Crystal & Symmetry & Functional & Result \\
\hline
Ca2ThS4 & Cmmm & r2SCAN & unit cell volume 385.2 Å³; number of formula units Z 2 \\
Cd5ZnS2Se4 & P3m1 & Stillinger-Weber (force field) & unit-cell volume (Z = 1) 310.0 Å³ \\